r²SCAN gives tetragonal Zr₄RhPd (P4/mmm) an imaginary dielectric function ε2 (interband only) at 3 eV of 14 and an imaginary dielectric function ε2 (interband only) at 5 eV of 11.